First-principles data

Ga2MoO6 in P42/mnm by r2SCAN → conventional cell volume 185.8 Å³, number of atoms in the cell 18, volume per atom 10.32 Å³
Mo3PdPt2Si3 in P3m1 by PET-OMat-S (machine-learned potential) → conventional cell volume (9 atoms) 157.8 Å³, volume per atom 17.53 Å³
Sc4Zr2In2ON in I4/mmm by r2SCAN+rVV10 → conventional cell volume 352.1 Å³, number of formula units Z 2
Hf1 N7 Nb5 Ta1 in Cm by PBE → conventional cell volume 309.9 Å³, number of formula units Z 2, volume per atom 11.07 Å³
C$_6$H$_6$FN in Pca2$_1$ by r2SCAN+rVV10 → conventional cell volume (Z = 4) 485.0 Å³
Ge1 Mg2 O6 Si1 in R3 by PBEsol → conventional cell volume (hexagonal axes, 30 atoms) 278.9 Å³, volume per atom 9.298 Å³
Hf4 Nb1 Sn3 in P-31m by r2SCAN → conventional cell volume (Z = 2) 341.1 Å³, volume per atom 21.32 Å³
Ag1 Ti1 in P4/nmm by LDA → conventional cell volume 63.50 Å³, number of atoms in the cell 4, volume per atom 15.87 Å³
I1 Sb1 Te1 in P3m1 by vdW-DF3-opt1 → conventional cell volume 106.2 Å³, number of formula units Z 1
Pt1 Si1 Ti1 in Pnma by LDA → conventional cell volume 171.8 Å³, number of formula units Z 4, volume per atom 14.32 Å³
Ge4 Si3 Sn1 in R3m by PET-OMAD-S (machine-learned potential) → conventional cell volume (hexagonal axes) 549.4 Å³, number of formula units Z 3
CaRu3B2 in P6/mmm by r2SCAN → conventional cell volume 79.08 Å³, number of atoms in the cell 6, volume per atom 13.18 Å³